Crystal & Symmetry & Method & Result \\
\hline
C2HN3PbS & Pbca & r2SCAN+rVV10 & electron density-of-states effective mass 0.62 m0; effective conduction band density of states (300 K) 1.2e+19 cm^-3; ΔE to next CB 0.03 eV; effective hole mass 0.70 m0; density-of-states mass md* for holes 1.7 m0; hole effective density of states (Nv) at 300 K 5.4e+19 cm^-3 \\
Bi2(O2)F6 & P21/c & r2SCAN & electron density-of-states effective mass 17 m0; effective conduction band density of states (300 K) 1.7e+21 cm^-3; energy offset of the next same-spin conduction band 0.00 eV; effective hole mass 4.2 m0; density-of-states mass md* for holes 3.2 m0; hole effective density of states (Nv) at 300 K 1.4e+20 cm^-3 \\
rubidium titanium oxide Rb2TiO3 & Cmce & r2SCAN & electron density-of-states effective mass 4.2 m0; effective conduction band density of states (300 K) 2.1e+20 cm^-3; ΔE to next CB 0.00 eV; effective hole mass 38 m0; density-of-states mass md* for holes 25 m0; hole effective density of states (Nv) at 300 K 3.1e+21 cm^-3 \\
YAgSeS & R-3m & r2SCAN & electron density-of-states effective mass 0.37 m0; effective conduction band density of states (300 K) 5.6e+18 cm^-3; ΔE to next CB 0.80 eV; effective hole mass 1.3 m0; density-of-states mass md* for holes 4.0 m0; hole effective density of states (Nv) at 300 K 2e+20 cm^-3 \\
yttrium silver tin telluride YAgSnTe3 & P2_1/m & r2SCAN+rVV10 & electron density-of-states effective mass 0.85 m0; effective conduction band density of states (300 K) 2e+19 cm^-3; ΔE to next CB 0.00 eV; effective hole mass 0.51 m0; density-of-states mass md* for holes 2.1 m0; hole effective density of states (Nv) at 300 K 7.5e+19 cm^-3 \\
La2Te4O11 & C2/c & r2SCAN & electron density-of-states effective mass 4.4 m0; effective conduction band density of states (300 K) 2.3e+20 cm^-3; ΔE to next CB 0.01 eV; effective hole mass 2.1 m0; density-of-states mass md* for holes 2.3 m0; hole effective density of states (Nv) at 300 K 8.5e+19 cm^-3 \\
Rb4OF2 & Pbam & r2SCAN+rVV10 & electron density-of-states effective mass 0.45 m0; effective conduction band density of states (300 K) 7.7e+18 cm^-3; ΔE to next CB 0.81 eV; effective hole mass 8.3 m0; density-of-states mass md* for holes 12 m0; hole effective density of states (Nv) at 300 K 1e+21 cm^-3 \\
Li2CaUF8 & I-4 & r2SCAN+U & electron density-of-states effective mass 33 m0; effective conduction band density of states (300 K) 4.8e+21 cm^-3; energy offset of the next same-spin conduction band 0.27 eV; E_CBM(opposite spin) − E_CBM 1.04 eV; density-of-states mass md* for holes 28 m0; hole effective density of states (Nv) at 300 K 3.8e+21 cm^-3 \\
Sr2CuO2(CO3) & I4/m & r2SCAN & electron density-of-states effective mass 1.5 m0; effective conduction band density of states (300 K) 4.5e+19 cm^-3; energy offset of the next same-spin conduction band 1.68 eV; effective hole mass 0.56 m0; density-of-states mass md* for holes 1.7 m0; hole effective density of states (Nv) at 300 K 5.6e+19 cm^-3 \\
potassium cerium indium bromide KCe2InBr8 & P2/m & r2SCAN+U & electron density-of-states effective mass 20 m0; effective conduction band density of states (300 K) 2.2e+21 cm^-3; energy offset of the next same-spin conduction band 0.01 eV; effective hole mass 2.1 m0; density-of-states mass md* for holes 1.9 m0; hole effective density of states (Nv) at 300 K 6.6e+19 cm^-3 \\
InCrVF6 & P312 & r2SCAN+U & electron density-of-states effective mass 2.6 m0; effective conduction band density of states (300 K) 1.1e+20 cm^-3; energy offset of the next same-spin conduction band 0.23 eV; E_CBM(opposite spin) − E_CBM 0.96 eV; density-of-states mass md* for holes 18 m0; hole effective density of states (Nv) at 300 K 2e+21 cm^-3 \\
C12H8AgN3O3S & P-1 & r2SCAN+rVV10 & electron density-of-states effective mass 8.3 m0; effective conduction band density of states (300 K) 6e+20 cm^-3; ΔE to next CB 0.19 eV; effective hole mass 5.5 m0; density-of-states mass md* for holes 4.9 m0; hole effective density of states (Nv) at 300 K 2.7e+20 cm^-3 \\
FeGe4P4 & P1 & r2SCAN & electron density-of-states effective mass 0.90 m0; effective conduction band density of states (300 K) 2.1e+19 cm^-3; ΔE to next CB 0.09 eV; effective hole mass 2.0 m0; density-of-states mass md* for holes 3.3 m0; hole effective density of states (Nv) at 300 K 1.5e+20 cm^-3 \\
francium strontium bismuth antimonide Fr2Sr2BiSb & P4mm & r2SCAN+rVV10 & electron density-of-states effective mass 0.18 m0; effective conduction band density of states (300 K) 1.9e+18 cm^-3; ΔE to next CB 0.62 eV; effective hole mass 1.3 m0; density-of-states mass md* for holes 1.8 m0; hole effective density of states (Nv) at 300 K 6.1e+19 cm^-3 \\
cesium lead yttrium bromide CsPbYBr6 & P312 & r2SCAN+rVV10 & electron density-of-states effective mass 3.2 m0; effective conduction band density of states (300 K) 1.4e+20 cm^-3; ΔE to next CB 0.09 eV; effective hole mass 5.3 m0; density-of-states mass md* for holes 5.6 m0; hole effective density of states (Nv) at 300 K 3.3e+20 cm^-3 \\
ordered AgI0.25Cl0.75 & I-42m & r2SCAN+rVV10 & electron density-of-states effective mass 0.28 m0; effective conduction band density of states (300 K) 3.7e+18 cm^-3; ΔE to next CB 2.96 eV; effective hole mass 1.4 m0; density-of-states mass md* for holes 2.9 m0; hole effective density of states (Nv) at 300 K 1.2e+20 cm^-3 \\
C32H22F10N2O6 & P-1 & r2SCAN+rVV10 & electron density-of-states effective mass 9.4 m0; effective conduction band density of states (300 K) 7.2e+20 cm^-3; ΔE to next CB 0.40 eV; effective hole mass 7.0 m0; density-of-states mass md* for holes 5.7 m0; hole effective density of states (Nv) at 300 K 3.4e+20 cm^-3 \\
Rb3Sr2US6 & C2/m & r2SCAN+rVV10 & electron density-of-states effective mass 5.6 m0; effective conduction band density of states (300 K) 3.3e+20 cm^-3; energy offset of the next same-spin conduction band 0.01 eV; E_CBM(opposite spin) − E_CBM 0.44 eV; density-of-states mass md* for holes 21 m0; hole effective density of states (Nv) at 300 K 2.4e+21 cm^-3 \\
mullite-type YMn2O5 & - & r2SCAN+U & electron density-of-states effective mass 4.9 m0; effective conduction band density of states (300 K) 2.8e+20 cm^-3; energy offset of the next same-spin conduction band 0.00 eV; effective hole mass 6.4 m0; density-of-states mass md* for holes 6.8 m0; hole effective density of states (Nv) at 300 K 4.4e+20 cm^-3 \\
cadmium technetium chloride CdTcCl6 & P-31m & r2SCAN+rVV10 & electron density-of-states effective mass 8.7 m0; effective conduction band density of states (300 K) 6.4e+20 cm^-3; energy offset of the next same-spin conduction band 0.10 eV; effective hole mass 4.6 m0; density-of-states mass md* for holes 4.3 m0; hole effective density of states (Nv) at 300 K 2.2e+20 cm^-3 \\
C7H5F2NO2 & P212121 & r2SCAN+rVV10 & electron density-of-states effective mass 9.2 m0; effective conduction band density of states (300 K) 7e+20 cm^-3; ΔE to next CB 0.00 eV; effective hole mass 18 m0; density-of-states mass md* for holes 14 m0; hole effective density of states (Nv) at 300 K 1.3e+21 cm^-3 \\
Cs3InGa8 & I-4m2 & r2SCAN & electron density-of-states effective mass 0.68 m0; effective conduction band density of states (300 K) 1.4e+19 cm^-3; ΔE to next CB 0.48 eV; effective hole mass 0.22 m0; density-of-states mass md* for holes 1.9 m0; hole effective density of states (Nv) at 300 K 6.6e+19 cm^-3 \\
Li2Ti2(PO4)3 & Pbcn & r2SCAN+U & electron density-of-states effective mass 5.0 m0; effective conduction band density of states (300 K) 2.8e+20 cm^-3; energy offset of the next same-spin conduction band 0.00 eV; E_CBM(opposite spin) − E_CBM 1.28 eV; effective hole mass 17 m0; density-of-states mass md* for holes 6.8 m0 \\
Zr2ON2 & P1 & r2SCAN & electron density-of-states effective mass 0.73 m0; effective conduction band density of states (300 K) 1.6e+19 cm^-3; ΔE to next CB 0.56 eV; effective hole mass 1.7 m0; density-of-states mass md* for holes 2.9 m0; hole effective density of states (Nv) at 300 K 1.2e+20 cm^-3 \\
lithium calcium neptunium sulfide Li3Ca2NpS6 & C2/m & r2SCAN & electron density-of-states effective mass 8.4 m0; effective conduction band density of states (300 K) 6.1e+20 cm^-3; energy offset of the next same-spin conduction band 0.00 eV; effective hole mass 6.0 m0; density-of-states mass md* for holes 7.3 m0; hole effective density of states (Nv) at 300 K 5e+20 cm^-3 \\
lithium calcium iron nitride LiCa2Fe2N3 & C2/c & r2SCAN & electron density-of-states effective mass 2.6 m0; effective conduction band density of states (300 K) 1.1e+20 cm^-3; energy offset of the next same-spin conduction band 0.37 eV; effective hole mass 1.0 m0; density-of-states mass md* for holes 2.0 m0; hole effective density of states (Nv) at 300 K 6.9e+19 cm^-3 \\
SrCu2(TeO3)2Cl2 & P21 & r2SCAN & electron density-of-states effective mass 3.7 m0; effective conduction band density of states (300 K) 1.8e+20 cm^-3; energy offset of the next same-spin conduction band 0.04 eV; E_CBM(opposite spin) − E_CBM 0.27 eV; effective hole mass 8.7 m0; density-of-states mass md* for holes 5.0 m0 \\
C15H13N3 & P-1 & r2SCAN+rVV10 & electron density-of-states effective mass 7.2 m0; effective conduction band density of states (300 K) 4.8e+20 cm^-3; ΔE to next CB 0.01 eV; effective hole mass 36 m0; density-of-states mass md* for holes 18 m0; hole effective density of states (Nv) at 300 K 1.9e+21 cm^-3 \\
lithium cobalt iron oxide Li3CoFeO5 & C2/m & r2SCAN+U & electron density-of-states effective mass 4.6 m0; effective conduction band density of states (300 K) 2.5e+20 cm^-3; energy offset of the next same-spin conduction band 0.17 eV; effective hole mass 11 m0; density-of-states mass md* for holes 9.6 m0; hole effective density of states (Nv) at 300 K 7.4e+20 cm^-3 \\
MgV2(PO4)2 & C2/c & r2SCAN+U & electron density-of-states effective mass 1.5 m0; effective conduction band density of states (300 K) 4.5e+19 cm^-3; energy offset of the next same-spin conduction band 0.00 eV; density-of-states mass md* for holes 20 m0; hole effective density of states (Nv) at 300 K 2.2e+21 cm^-3; energy separation to the next valence band of the same spin 0.00 eV \\
Ag2BiO3 & Pnn2 & r2SCAN & electron density-of-states effective mass 3.7 m0; effective conduction band density of states (300 K) 1.8e+20 cm^-3; ΔE to next CB 0.00 eV; effective hole mass 1.3 m0; density-of-states mass md* for holes 1.3 m0; hole effective density of states (Nv) at 300 K 3.9e+19 cm^-3 \\
rubidium scandium chromium sulfide Rb3Sc2CrS6 & C2/m & r2SCAN & electron density-of-states effective mass 2.8 m0; effective conduction band density of states (300 K) 1.2e+20 cm^-3; energy offset of the next same-spin conduction band 0.01 eV; E_CBM(opposite spin) − E_CBM 0.10 eV; effective hole mass 1.4 m0; density-of-states mass md* for holes 1.9 m0 \\